{"compound": "Zn7Pd(O2)8", "space_group": "R-3, no. 148", "method": "r2SCAN", "net magnetic moment [μB per formula unit]": 0.00}
{"compound": "Li4O(O2)", "space_group": "Fddd, no. 70", "method": "r2SCAN", "total spin moment per formula unit [μB]": 0.00}
{"compound": "ScMn5Ga7", "space_group": "Imm2, no. 44", "method": "r2SCAN", "remark": "the magnetic order is undecided", "magnetic moment [μB/formula unit]": 0.00}
{"compound": "ReFe2Si", "space_group": "Fm-3m, no. 225", "method": "PBEsol+SOC", "remark": "another spin order may be lower", "total magnetic moment per formula unit [μB]": 2.58}
{"compound": "La4N2Te3", "space_group": "C2/m, no. 12", "method": "r2SCANh", "total magnetic moment [μB/formula unit]": 0.00}
{"compound": "LaPrPt10", "space_group": "Immm, no. 71", "method": "HISS", "remark": "another spin order may be lower", "magnetic moment [μB per formula unit]": 1.50}
{"compound": "Co3Si", "space_group": "Cmcm, no. 63", "method": "BEEF-vdW", "magnetic moment per formula unit [μB]": 2.90}
{"compound": "RbSnTe2", "space_group": "I4/mcm", "method": "r2SCAN+rVV10", "total magnetic moment [μB per formula unit]": 0.00}